Simulation summary

ordered AgIn0.5Al0.5 (Pmm2); DFT (r2SCAN); maximum ρλ over the transport axes 15.3 ×10⁻¹⁶ Ω m²
RbMgScTe3 (P21/m); r2SCAN+rVV10; average volume per atom 34.5 Å³/atom